When Ba(O₂)₂ (barium superoxide) in C2/c, #15 is calculated with r²SCAN+rVV10, the total spin moment is 2.0 μB/formula unit.

We ran SCAN on Sr₄Ru₇P₈ in P4₂/mmc, #131 and found that its total magnetic moment per formula unit is 0.00 μB.

When TiAs (titanium arsenide) in P6̄m2, #187 is calculated with hybrid DFT (HSE06) (remark: another spin order may be lower), the magnetic moment is 0.93 μB/formula unit.

When ThPo in P6₃/mmc, #194 is calculated with r²SCAN+rVV10, the magnetic moment is 0.00 μB/formula unit.

When Ba₃Mn₂Se₈ in R3̄m, #166 is calculated with DFT-PBE (remark: another spin order may be lower), the magnetic moment is 4.0 μB/formula unit.

When marcasite-type chromium diantimonide is calculated with DFT-PBE (remark: not the ground state), the magnetic moment is 2.00 μB per formula unit.

We ran DFT (r2SCAN) on SbB₃O₆ in Pa3̄, #205 and found that its total magnetic moment per formula unit is 0.00 μB.

We ran DFT-PBE on Fe₂Co₄GePb in P4/mmm, #123 (remark: another spin order may be lower) and found that its magnetic moment is 9.58 μB per formula unit.

We ran r²SCAN+rVV10 on La₂InSi₂ in P4/mbm, #127 and found that its magnetic moment is 0.00 μB per formula unit.

When LiAl₂ in Fd3̄m, #227 is calculated with DFT (r2SCAN), the total magnetic moment per formula unit is 0.00 μB.

When Mn₂FeIr in P4/mmm, #123 is calculated with DFT (r2SCAN), the magnetic moment is 2.6 μB per formula unit.

When ZnGe3O7 in P-1 is calculated with DFT (r2SCAN), the magnetic moment per formula unit is 0.00 μB.

When MnGaN₂ in I4̄2d, #122 is calculated with DFT (r2SCAN) (remark: the magnetic order is undecided), the net moment per formula unit is 0.00 μB.

We ran DFT (r2SCAN) on Zr2Nb4Mn7 in R-3m and found that its total magnetic moment is 0.00 μB/formula unit.

When Zr₂Co₂Si in C2/c, #15 is calculated with DFT (r2SCAN), the net magnetisation is 0.00 μB per formula unit.

When RuCoNi₃Al₅ in Amm2, #38 is calculated with DFT-PBEsol (remark: another spin order may be lower), the magnetic moment is 0.67 μB per formula unit.